Calculated properties

## MgSiAsP (I2₁2₁2₁, orthorhombic), O on the As site
r²SCAN with HSE06 band edges results
emission FWHM at 300 K for hole capture in charge state 0: 0.39 eV